Simulation summary

r²SCAN predicts that Ag2Au3In (space group Pmmn) has an Ag-site Vzz of -3.60 ×10²¹ V/m² and a (Vxx − Vyy)/Vzz at the Ag site of 0.58. r²SCAN predicts that V4MoSn (space group P4/mmm) has a Mo-site Vzz of -4.80 ×10²¹ V/m², a (Vxx − Vyy)/Vzz at the Mo site of 0.00, an abs(CQ) for Mo of 2.55 MHz, a highest ν_NQR(Mo) of 0.766 MHz, a Sn-site Vzz of -10.5 ×10²¹ V/m² and a (Vxx − Vyy)/Vzz at the Sn site of 0.00. r²SCAN predicts that Cs2Na3InO4 (space group P2_1/c) has an In-site Vzz of 5.21 ×10²¹ V/m², a (Vxx − Vyy)/Vzz at the In site of 0.22, an abs(CQ) for In of 97.3 MHz and a highest ν_NQR(In) of 16.1 MHz. r²SCAN predicts that La2Ni8RhAl (space group Cmmm) has a La-site Vzz of 8.00 ×10²¹ V/m², a (Vxx − Vyy)/Vzz at the La site of 0.24, an abs(CQ) for La of 39.8 MHz, a highest ν_NQR(La) of 8.49 MHz, a Rh-site Vzz of -10.1 ×10²¹ V/m² and a (Vxx − Vyy)/Vzz at the Rh site of 0.31. r²SCAN gives BaZrPt (space group P4/nmm) a Ba-site Vzz of -5.85 ×10²¹ V/m², a (Vxx − Vyy)/Vzz at the Ba site of 0.00, an abs(CQ) for Ba of 33.4 MHz, a highest ν_NQR(Ba) of 16.7 MHz, a Zr-site Vzz of 7.32 ×10²¹ V/m² and a (Vxx − Vyy)/Vzz at the Zr site of 0.00. r2SCAN+rVV10 predicts that Tl2TcBr4Cl2 (space group C2/m) has a Br-site Vzz of 27.5 ×10²¹ V/m², a (Vxx − Vyy)/Vzz at the Br site of 0.12, an abs(CQ) for Br of 205 MHz, a highest ν_NQR(Br) of 103 MHz, a Cl-site Vzz of 13.1 ×10²¹ V/m² and a (Vxx − Vyy)/Vzz at the Cl site of 0.01. r²SCAN gives TbMo6Se8 (space group R-3) a Mo-site Vzz of -3.22 ×10²¹ V/m², a (Vxx − Vyy)/Vzz at the Mo site of 0.94, an abs(CQ) for Mo of 1.71 MHz and a highest ν_NQR(Mo) of 0.457 MHz. r²SCAN predicts that LaNi2RhGa4 (space group R-3m) has a La-site Vzz of 3.85 ×10²¹ V/m², a (Vxx − Vyy)/Vzz at the La site of 0.00, an abs(CQ) for La of 19.2 MHz, a highest ν_NQR(La) of 4.11 MHz, a Ni-site Vzz of -1.15 ×10²¹ V/m² and a (Vxx − Vyy)/Vzz at the Ni site of 0.00. r2SCAN+rVV10 predicts that Fr2Rb2OAt2 (space group I4/mmm) has an O-site Vzz of -1.19 ×10²¹ V/m², a (Vxx − Vyy)/Vzz at the O site of 0.00, an abs(CQ) for O of 0.739 MHz, a highest ν_NQR(O) of 0.222 MHz, an At-site Vzz of -3.85 ×10²¹ V/m² and a (Vxx − Vyy)/Vzz at the At site of 0.00. r²SCAN predicts that Nb2Fe3Cu (space group P6_3/mmc) has a Nb-site Vzz of 1.93 ×10²¹ V/m², a (Vxx − Vyy)/Vzz at the Nb site of 0.00, an abs(CQ) for Nb of 15.0 MHz, a highest ν_NQR(Nb) of 2.50 MHz, a Fe-site Vzz of -4.25 ×10²¹ V/m² and a (Vxx − Vyy)/Vzz at the Fe site of 0.09. r²SCAN predicts that CaNi2Sn (space group R-3m) has a Ca-site Vzz of -3.76 ×10²¹ V/m², a (Vxx − Vyy)/Vzz at the Ca site of 0.00, an abs(CQ) for Ca of 3.71 MHz, a highest ν_NQR(Ca) of 0.795 MHz, a Ni-site Vzz of 3.36 ×10²¹ V/m² and a (Vxx − Vyy)/Vzz at the Ni site of 0.00. r²SCAN predicts that ScMg2Al (space group Pmmm) has a Sc-site Vzz of 1.45 ×10²¹ V/m², a (Vxx − Vyy)/Vzz at the Sc site of 0.42, an abs(CQ) for Sc of 7.74 MHz, a highest ν_NQR(Sc) of 1.63 MHz, an Al-site Vzz of -1.73 ×10²¹ V/m² and a (Vxx − Vyy)/Vzz at the Al site of 0.64.